Simulation summary

Ge2ICl3 (Pm, no. 6) by r2SCAN+rVV10 → density 3.58 g/cm³, energy above competing phases 52 meV/atom, cohesive energy 3.00 eV/atom
Cu3Cs2Se3 (Cm, no. 8) by PBEsol → formation energy -0.52 eV/atom